{"formula": "tetragonal Nb5VRh2", "sg": "No. 115", "xc": "r2SCAN + SOC", "magnetocrystalline anisotropy constant [MJ/m³]": -0.092, "magnetocrystalline anisotropy energy [meV per magnetic atom]": -0.076}
{"formula": "orthorhombic ordered Mg0.4Zn0.6Te", "sg": "No. 44", "xc": "PBEsol", "min. optical phonon freq. at Γ (imag. as negative) [cm^-1]": 37.67, "average lattice thermal conductivity at 300 K [W m-1 K-1]": 8.267, "isotropic average of the lattice thermal conductivity tensor at 300 K in the absence of isotopic disorder [W m-1 K-1]": 8.495}
{"formula": "monoclinic ScIn2Br5", "sg": "No. 15", "xc": "r2SCAN+rVV10", "ΔEf [eV/atom]": -1.33}
{"formula": "tetragonal LaPtZnGe2", "sg": "No. 129", "xc": "r2SCAN", "σ_abs/V for a small spherical nanoparticle in water at λ = 400–700 nm [μm²/μm³]": 13, "σ_abs/V for a small spherical nanoparticle in water at λ = 700–1350 nm [μm²/μm³]": 6.7}